crystal & space group & method & remark & result \\
\hline
Eu6ClF13 & P3 & r2SCAN & the magnetic order is undecided & total magnetic moment 40.0 μB per formula unit \\
KFe₂GeAs & I4mm & r2SCAN & - & M_tot per f.u. 0.00 Bohr magnetons \\
LaCoAl₄ & Cmcm & r2SCAN & - & total magnetic moment per formula unit 0.00 μB \\
KOs₂B₂ & I4/mmm & r2SCAN & - & net magnetic moment 0.00 μB/formula unit \\
SrV2O4Se2 & P1 & r2SCAN & the magnetic order is undecided & total spin moment 1.87 μB per formula unit \\
CrRh₂Zn & P4/mmm & r2SCAN & - & magnetic moment 0.00 μB/formula unit \\
NaV₂O₄ & C2/c & r²SCAN+D4 & - & magnetic moment per formula unit 3.00 μB \\
BaCo₂Si & P6₃/mmc & PBEsol & doubtful; another spin order may be lower & total magnetic moment 1.57 μB per formula unit \\
Ta(SeO₃)F₃ & P3 & r²SCAN+rVV10 & - & net moment per formula unit 0.00 μB \\
Co₂NiCu & P4mm & r2SCAN & - & total magnetic moment 4.29 μB per formula unit \\
Mn₂CoNiSb₂ & R3m & PW91 & another spin order may be lower & total magnetic moment 7.03 μB per formula unit \\
rock-salt CdS & Fm-3m & r2SCAN & - & magnetic moment 0.00 μB per formula unit \\
CoPt2Pd2 & I4/mmm & PBEsol & - & net moment 3.02 μB/formula unit \\
MnPd₂PtNi₄ & P4/mmm & mBEEF & another spin order may be lower & net magnetic moment 8.17 μB/formula unit \\
Hf₃TiBN₃ & Pm-3m & r2SCAN & - & total magnetic moment 0.00 μB per formula unit \\
hexagonal perovskite Ba₃Cr₂WO₉ & - & r2SCAN & - & total magnetic moment per formula unit 0.00 μB \\
AlSn₃SbI₈Cl₄ & P-3 & r2SCAN & - & total magnetic moment per formula unit 0.00 μB \\
Ni₁₂Al₆Sb & R-3 & r2SCAN & - & M_tot per f.u. 0.00 Bohr magnetons \\
Ra₂ZrSi₂O₈ & P-3 & r2SCAN & - & magnetic moment per formula unit 0.00 μB \\
VS₂ & Pa-3 & HSE06 & another spin order may be lower & total spin moment 3.0 μB/formula unit \\
Ca2Pb7F18 & P42/mnm & PBEsol & - & net moment 0.00 μB/formula unit \\
Y₂Zn₅Si & Cmcm & r2SCAN & - & magnetic moment 0.00 μB per formula unit \\
CaCoAgGe₂ & F222 & LDA & another spin order may be lower & total magnetic moment 0.69 μB/formula unit \\
K₂BaGe₄ & R3m & r2SCAN & - & net moment 0.00 μB/formula unit \\